Computed values

compound & symmetry & system & functional & result \\
\hline
Ge: germanium with 1 F and 1 Ge added, in charge state +1, structure 61c61d & - & - & r2SCAN & energy referenced to the starting point -0.47 eV \\
rock-salt BaS & Fm-3m & +1.6% biaxial strain in the (001) plane & PBE+D3(BJ) & lowest q = 0 optical phonon frequency ν$_{opt}$ (minus sign if imaginary) 134.6 cm^-1 \\